[DFT (LDA)] CaBePH (space group No. 156) (remark: doubtful: it includes the strain energy of another functional's geometry): formation energy = -0.9 eV per atom
[DFT-PBEsol] Cs₂AuSb (space group No. 63): formation energy = -0.5 eV per atom
[DFT-r2SCAN] HfTi5Al3 (space group P63/mcm): formation energy = -0.3 eV per atom
[DFT-HSE06] Pd₃Cu (space group No. 139): formation energy = -0.1 eV per atom
[r²SCAN+rVV10] AsTe₂ (space group No. 12): formation energy = 0.1 eV per atom
[DFT-r2SCAN] Dy₆Zn₂₃ (space group No. 225): formation energy = -0.4 eV per atom
[r²SCAN+rVV10] MoₓW₁₋ₓS₂ (x = 0.103) (space group No. 160), configurationally random alloy: formation energy = -0.9 eV per atom
[r²SCAN+D3(BJ)-ATM] Ba₂ZnO₃ (space group No. 15): formation energy = -2.5 eV per atom